First-principles data

| Compound | Symmetry | System | Method | Remark | Result |
|---|---|---|---|---|---|
| AgGaS2(101) on a MgGeP2(101) substrate, coincidence cell 2 | - | - | HSE06 | this method missed its lab check | valence band offset ΔEv (positive if lower in the substrate) -0.47 eV; conduction band offset ΔEc (positive if lower in the substrate) -0.27 eV |
| tetragonal TaCo5Al4 | P4/mmm | at 12 GPa | r2SCAN | - | unit-cell parameter a 2.747 Å; unit-cell edge length c 14.78 Å; mass per unit volume 8.687 g/cm³; mean distance to the closest neighbouring atom 2.411 Å; shortest Al–neighbor distance in the first coordination shell 2.384 Å; maximum distance from Al to its first-shell neighbors 2.417 Å |